First-principles data

CoRuS2 [P-4m2, tetragonal]; r²SCAN+rVV10; relaxation strain of the exfoliated layer: -0.2 %; bulk layer spacing d: 4.96 Å; shortest distance between atoms in adjacent layers: 3.56 Å
Zr(HPO3)2 (zirconium phosphite) [P-3m1, trigonal]; r²SCAN+rVV10; relaxation strain of the exfoliated layer: -0.3 %; bulk layer spacing d: 5.24 Å; shortest distance between atoms in adjacent layers: 2.93 Å